- anti-Ruddlesden–Popper Ca4As2O: r2SCAN effective longitudinal optical phonon frequency 32 meV
- half-Heusler ZrCoSb: r2SCAN effective longitudinal optical phonon frequency 36 meV
- CaAlSiN3 (P21): r2SCAN effective longitudinal optical phonon frequency 83 meV
- ordered CdTe0.2S0.8 (No. 119): r2SCAN+rVV10 and r2SCAN effective longitudinal optical phonon frequency 33 meV
- SrB2Se4 (Cc): r2SCAN effective longitudinal optical phonon frequency 16 meV
- NaInTe2 (No. 140): r2SCAN+rVV10 and r2SCAN effective longitudinal optical phonon frequency 16 meV
- HfSnO3 (No. 148): r2SCAN+rVV10 and r2SCAN effective longitudinal optical phonon frequency 69 meV
- Bi6SnSe10 (No. 166): r2SCAN+rVV10 and r2SCAN effective longitudinal optical phonon frequency 18 meV
- CaAg2O4 (No. 88): r2SCAN effective longitudinal optical phonon frequency 48 meV
- magnesium dititanate (MgTi2O5) (No. 15): r2SCAN effective longitudinal optical phonon frequency 87 meV
- Ba2GeTe2F2 (No. 115): r2SCAN+rVV10 and r2SCAN effective longitudinal optical phonon frequency 21 meV
- Cu2SiS3 (No. 44): r2SCAN effective longitudinal optical phonon frequency 47 meV